Simulation summary

Formula, Symmetry, Case, Method, Remark, Result
SrNi2(PO4)2·2H2O, #12, -, r2SCAN+U and HSE06, has imaginary modes, high-frequency dielectric constant 2.93; refractive index n 1.71; birefringence Δn 0.045; reflectance R (hν < E_g) 0.069; high-frequency polarizability α_∞ 16.9 Å³ per formula unit; highest polar longitudinal optical phonon frequency 3714 cm-1
Ba3Au4Zn7, C2/m, -, r²SCAN, -, bare plasma frequency ω_pl 3.45 eV; RMS Fermi velocity 4.99 ×10⁵ m/s; ρ·λ 22.8 ×10⁻¹⁶ Ω m²; minimum plasma frequency 2.44 eV; max. plasma freq. 4.29 eV; product of bulk resistivity and mean free path (ρ_0λ) along the optimal axis 15.8 ×10⁻¹⁶ Ω m²
Ag(111) [Fm-3m]/ZrGe2(021) [Cmcm], -, -, r2SCAN+rVV10, -, interface separation energy 1.82 J/m^2; shortest film–substrate distance 2.50 Å; Φ(film) − Φ(substrate) -0.178 eV
Th(110) [Fm-3m]/ZnTe(110) [F-43m], -, -, r2SCAN+rVV10, -, shortest film–substrate distance 2.98 Å; interface dipole potential -1.14 eV
CuInMo2O8, #15, holes, r2SCAN with spin–orbit coupling, "The undoped crystal's own electrons and holes change the coefficient by 10 μV/K or more up to 10¹⁹ per cm³ at 600 K and up to 10²⁰ at 900 K, and the second set's often at heavier doping and lower temperature too. Those values, of which some even have their sign reversed, hang on the gap, and on giving electrons and holes the same relaxation time. r2SCAN usually makes a gap too narrow. HSE06 gives these bands a gap of 1.18 eV", thermopower at 600 K for a doping level of 1e+18 cm⁻³ -116 uV/K; thermopower at 600 K for a doping level of 1e+19 cm⁻³ 307 uV/K; thermopower at 600 K for a doping level of 1e+20 cm⁻³ 348 uV/K; thermopower at 600 K for a doping level of 1e+21 cm⁻³ 157 uV/K
VTe2 (vanadium(IV) telluride), #166, -, r2SCAN+rVV10, -, ionization potential of the 2D sheet 5.32 eV; monolayer electron affinity 4.97 eV; single-layer total magnetization 1 μB per formula unit; layer thickness between outermost atomic planes 3.47 Å; interlayer distance in the bulk crystal 6.90 Å; nearest atom-pair distance across the interlayer gap 4.03 Å
SrWO4 (strontium tungsten oxide), -, "slab cut parallel to the (010) plane, thickness: approx. 12 Å, indexing: ordered cell", LDA, -, computed minimum direct energy gap 3.805 eV
Cd3ZnSe4, #8, -, evGW0@r2SCAN, -, computed band gap 1.80 eV
Ag4TiS4, I-42m, -, r²SCAN, -, hole effective mass in the ab plane 0.84 m_0
Sc2(CN2)3 (scandium carbodiimide), #167, -, r²SCAN, -, principal component of the electric field gradient at the scandium site -0.52 ×10²¹ V/m²; EFG asymmetry parameter η at the Sc site 0.00; unsigned quadrupole coupling constant (QCC) of Sc 2.79 MHz; frequency of the uppermost Sc NQR line 0.597 MHz; principal component of the electric field gradient at the carbon site -4.19 ×10²¹ V/m²; EFG asymmetry parameter η at the C site 0.18
Mg4SiGeO8, #216, -, MACE-MPA-0+D3(BJ) (machine-learned potential), -, aggregate shear-wave velocity V_S 5.205 km/s; Debye temperature from elastic constants 799.5 K
Cm2B4O9, #2, -, r²SCAN, -, energy above the hull (EAH) 2 meV per atom; cohesive energy per atom 6.86 eV/atom; crystal density 7.69 g/cm³; net magnetisation 0.00 μB per formula unit; heat of formation with spin-orbit effects included -2.991 eV/atom
A15 trichromium silicide(100) surface, -, "outermost layer a half-occupied layer of Cr, subsurface Cr2Si", r²SCAN, -, specific surface energy 2.37 J/m^2
Pd5GaP, P4/mmm, -, SCAN+rVV10, -, density of electronic states g(E) within roughly 0.2 eV on either side of the Fermi level 0.119 states/eV per atom
ZrNbSi2Bi2, #99, "ε_[001] = -1.2%, uniaxial", HSE06, doubtful, density of electronic states g(E) within roughly 0.2 eV on either side of the Fermi level 0.242 states/eV per atom
Sr2Pd5Cu5, #47, -, r²SCAN, -, R(450 nm) 58 %; R(550 nm) 59 %; R(633 nm) 59 %; R(650 nm) 60 %
K3Tl3GeBr8, #166, -, r2SCAN+rVV10 shifted to the HSE06 gap, -, refractive index at 589 nm (E ⊥ c) 1.97; c-axis refractive index at 589 nm 2.01
Zr5Pd9P7(010) surface, #38, "outermost layer Zr, subsurface P", r²SCAN, -, work function φ 3.42 eV
HgPdO2, #14, -, DD-r2SCANH with spin-orbit coupling, -, DD-r2SCANH minimum direct gap minus fundamental gap 0.34 eV
Ca2Ni5Zn5, #47, -, r²SCAN, -, unscreened plasma energy of the conduction electrons 4.66 eV; lowest principal unscreened plasma frequency 3.23 eV; lowest plasmon frequency 6.91 eV; plasmonic figure of merit −ε′/ε″ at 633 nm 0.70; solar absorptance of an opaque sample 35 %; VLT (10 nm film) 37 %
BaCu2Bi2, #129, -, r2SCAN+rVV10, -, "ε″ (interband, 0.5 eV) 50; ε″ (interband, 0.75 eV) 27; ε″ (interband, 1 eV) 15; ε″ (interband, 1.25 eV) 7.9; ε″ (interband, 1.5 eV) 5.7; ε″ (interband, 2 eV) 16"
GdOCl, P4/nmm, -1.5% uniaxial strain along [001], optB86b-vdW+U+SOC, -, net spin moment 2.32 Bohr magnetons per atom
SmOs2Si2, #139, -, r²SCAN, -, average Bader charge of Sm 1.67 e; average Bader charge of Os -1.48 e; average Bader charge of Si 0.65 e
SrAg2InGe, Imm2, -, r²SCAN, -, mean imaginary part of the interband dielectric function from 800 to 2500 nm 14
Ba8Pd2Pt, C2/m, -, r²SCAN, -, shear modulus 6.0 GPa; tensile modulus 16.0 GPa; Poisson ratio 0.33; crystal density 4.83 g/cm³; bulk modulus 15.2 GPa
Cs3PaSn2S6, C2/m, -, r2SCAN+rVV10 shifted to the HSE06 gap, -, computed energy difference ΔE (absorption onset minus band gap) 0.59 eV; photon energy at which the direct absorption coefficient reaches 10 μm⁻¹ 3.16 eV; direct-transition absorption coefficient α(589 nm) 0.00 per μm; photovoltaic efficiency limit of a 0.5 μm film from direct optical transitions 8.7 %
Li3NbO4 (trilithium niobate), #31, temperature: 300 K, r²SCAN, -, heat-carrier mean free path (median) 52 nm; median group velocity of heat-carrying phonons 3.2 km/s; median relaxation time of heat-carrying phonons 16 ps
Ge(TeO3)2, P21/c, -, "Meep, on r2SCAN with the gap of HSE06", -, zone efficiency of a planar lens at 532 nm 22.4 %
RbTl3Cl4, Cmmm, -, r2SCAN+rVV10, -, volume per atom 32.9 Å^3/atom
Sc2MnPd9, #123, "point defect Hf_Sc, 1 out of 4", PBEsol+DMFT, -, largest screened d-shell local moment in the paramagnetic phase 4.110 μB; largest equal-time local magnetic moment of any d shell 4.185 μB
La3AuIn2, P4/mmm, -, r²SCAN, -, bare plasma frequency ω_pl 3.76 eV; RMS Fermi velocity 4.56 ×10⁵ m/s; ρ·λ 18.7 ×10⁻¹⁶ Ω m²; minimum plasma frequency 3.67 eV; max. plasma freq. 3.95 eV; product of bulk resistivity and mean free path (ρ_0λ) along the optimal axis 16.3 ×10⁻¹⁶ Ω m²
Ti2MnPdSb2, R3m, -, r²SCAN, "metallic, and in good metals electrons carry most of the heat", "K/μ 1.95; v_l 4.84 km/s; shear-wave speed c_s 2.67 km/s; average sound velocity 2.98 km/s; Debye temperature (Θ_D) 331 K; κ_L,min 0.79 W/mK"